{"compound": "In2CrTeO8", "space_group": "Cmmm, #65", "method": "MACE-MPA-0 (machine-learned potential)", "unit cell volume [Å³]": 293.8, "number of atoms in the cell": 24, "volume per atom [Å³]": 12.24}
{"compound": "Na3P", "space_group": "Pmmn, #59", "method": "DFT (r2SCAN)", "unit cell volume (8 atoms) [Å³]": 169.2}
{"compound": "BaRuN", "space_group": "P42/mmc, #131", "method": "DFT (r2SCAN)", "unit cell volume (Z = 2) [Å³]": 125.2}
{"compound": "InGaSe2", "space_group": "P-6m2", "method": "PET-OMAD-S+D3(BJ) (machine-learned potential)", "unit cell volume [Å³]": 200.3, "number of formula units Z": 2}
{"compound": "Mg2ZnTe3", "space_group": "Cc, #9", "method": "hybrid DFT (HSE06)", "unit cell volume (Z = 4) [Å³]": 771.3}
{"compound": "InSbSeTe2", "space_group": "C2/m, #12", "method": "BEEF-vdW", "unit cell volume (Z = 4) [Å³]": 654.2}
{"compound": "AlInO2", "space_group": "I4mm, #107", "method": "OFR2", "unit cell volume [Å³]": 119.7, "number of formula units Z": 2}
{"compound": "PbMgSe2", "space_group": "P3m1", "method": "RPBE", "unit cell volume [Å³]": 140.6, "number of atoms in the cell": 4}
{"compound": "Ba5Ga6", "space_group": "P-6m2, #187", "method": "DFT (PBEsol)", "unit cell volume [Å³]": 321.4, "number of atoms in the cell": 11}
{"compound": "D024 HfPt3", "space_group": "P63/mmc", "method": "DFT (r2SCAN)", "unit cell volume (16 atoms) [Å³]": 257.4}
{"compound": "HfAgGe2", "space_group": "P4/nmm", "method": "PET-MAD-S 1.6 (machine-learned potential)", "unit cell volume [Å³]": 140.8, "number of atoms in the cell": 8, "volume per atom [Å³]": 17.60}
{"compound": "Al2PAs", "space_group": "R3m, #160", "method": "PET-MAD-S 1.6 (machine-learned potential)", "unit cell volume (hexagonal axes) [Å³]": 260.4, "number of formula units Z": 3}
{"compound": "Ag5CdPb2", "space_group": "Pmm2, #25", "method": "DFT (r2SCAN)", "unit cell volume (Z = 1) [Å³]": 166.8}
{"compound": "Ba2Sr2Bi2S", "space_group": "I4/mmm, #139", "method": "SOGGA", "unit cell volume (Z = 2) [Å³]": 540.2}
{"compound": "Ga4SbAs3", "space_group": "Cmc21, #36", "method": "DFT (r2SCAN)", "unit cell volume [Å³]": 774.1, "number of atoms in the cell": 32, "volume per atom [Å³]": 24.19}
{"compound": "LiBaSF", "space_group": "P4/nmm", "method": "PET-MAD-S 1.6 (machine-learned potential)", "unit cell volume (Z = 2) [Å³]": 159.0, "volume per atom [Å³]": 19.88}
{"compound": "BaCu2Se2", "space_group": "Pnma, #62", "method": "DFT (PBEsol)", "unit cell volume (Z = 4) [Å³]": 414.9}
{"compound": "monoclinic CaGe2O5", "method": "PET-OMat-S (machine-learned potential)", "unit cell volume (Z = 4) [Å³]": 380.0}
{"compound": "Fe2(PO4)Cl", "space_group": "C2/c, #15", "method": "r²SCAN+U", "unit cell volume (64 atoms) [Å³]": 876.2}
{"compound": "ZrPd3", "space_group": "Pm-3m, #221", "method": "DFT (r2SCAN)", "unit cell volume (4 atoms) [Å³]": 63.92}
{"compound": "Mg2HfZrRh4", "space_group": "P4/mmm, #123", "method": "DFT (PBEsol)", "unit cell volume [Å³]": 125.9, "number of formula units Z": 1, "volume per atom [Å³]": 15.73}
{"compound": "AlTaC2", "space_group": "R-3m, #166", "method": "DFT (PBEsol)", "unit cell volume (hexagonal axes) [Å³]": 123.8, "number of formula units Z": 3, "volume per atom [Å³]": 10.32}
{"compound": "RbK3Na2As2", "space_group": "P3m1", "method": "hybrid DFT (HSE06)", "unit cell volume (8 atoms) [Å³]": 269.0}
{"compound": "Y2ZnIn", "space_group": "P4/mmm, #123", "method": "SOGGA", "unit cell volume (Z = 1) [Å³]": 93.77}
{"compound": "Mo2SSe3", "space_group": "P-6m2", "method": "PET-MAD-S 1.6+D3(BJ) (machine-learned potential)", "unit cell volume [Å³]": 239.2, "number of atoms in the cell": 12, "volume per atom [Å³]": 19.94}
{"compound": "W2Re2Se7Te", "space_group": "Pm, #6", "method": "PBE+D3(BJ)", "unit cell volume [Å³]": 241.5, "number of formula units Z": 1}
{"compound": "Sc5GaN6", "space_group": "C2/m, #12", "method": "DFT (r2SCAN)", "unit cell volume [Å³]": 265.9, "number of formula units Z": 2, "volume per atom [Å³]": 11.08}
{"compound": "RaCaScSbO6", "space_group": "F-43m, #216", "method": "PET-MAD-S 1.6 (machine-learned potential)", "unit cell volume (Z = 4) [Å³]": 545.5}
{"compound": "CuTi4Se8", "space_group": "C2/m", "method": "r²SCAN+rVV10", "unit cell volume [Å³]": 530.4, "number of formula units Z": 2}
{"compound": "Gd2Ti2O5Te2", "space_group": "I4/mmm", "method": "r²SCAN+rVV10", "unit cell volume [Å³]": 396.9, "number of atoms in the cell": 22}
{"compound": "Pr3Ga3Ge2O10S3", "space_group": "P-62c, #190", "method": "RPBE", "unit cell volume (42 atoms) [Å³]": 698.0}
{"compound": "CaLaAlO4", "space_group": "Cmcm, #63", "method": "DFT (r2SCAN)", "unit cell volume (28 atoms) [Å³]": 338.0}